According to r²SCAN, cubic VSrO3 has a net transport spin polarization along the majority-spin direction of 100 %, a minimum plasma frequency over all directions of 3.27 eV, a largest principal plasma frequency of 3.27 eV, a resistivity × mean free path (ρλ) of 19.0 10⁻¹⁶ Ω m², a resistivity–mean free path product along the most favorable axis of 19.0 10⁻¹⁶ Ω m² and a resistivity–mean free path product along the least favorable axis of 19.0 10⁻¹⁶ Ω m². According to r²SCAN, Ti2In2O7 (space group Pnma) has a density of 5.90 g cm⁻³, an energy above the convex hull of competing phases of 71 meV per atom and a cohesive energy E_c of 5.68 eV atom⁻¹. At the r2SCAN+U level, Sn2Cr3Fe3Li4O16 (space group P1) shows a ΔE_hull of 44 meV per atom, a density of 4.86 g cm⁻³ and a formation enthalpy with spin-orbit coupling of -2.028 eV atom⁻¹. At the HSE level, TlLiS (space group P4/nmm) shows a calculated lowest direct bandgap of 1.98 eV, a calculated fundamental gap including spin–orbit effects of 1.37 eV and a calculated smallest same-k valence-to-conduction gap with SOC of 1.89 eV. According to HSE, a carbon-on-oxygen substitution (C_O) in cubic In2O3 (remark: C_O(+6) may not be converged) has a defect magnetic moment μ in the q = +6 state of 0 μB. According to SevenNet-l3i5 (machine-learned potential), Ga2Ag2ScSr (space group P-3m1) has a modulus of rigidity (Hill average) of 21.33 GPa, a VRH-averaged elastic modulus E of 56.40 GPa, a single-crystal elastic constant C11 of 106.6 GPa, a single-crystal elastic constant C12 of 55.75 GPa, a single-crystal elastic constant C13 of 30.49 GPa and a single-crystal elastic constant C33 of 60.53 GPa. According to r2SCAN's bands fitted to HSE06's (with spin-orbit coupling), MoLiO2 (space group P-1) has an E_CBM − E_VBM of the bands used (HSE06+SOC) of 1.66 eV. According to r²SCAN, In2Zn5S8 (space group I-4m2) (remark: signs depend on the cell's orientation) has a r13 of -3.30 pm/V and a r51 of -2.83 pm/V.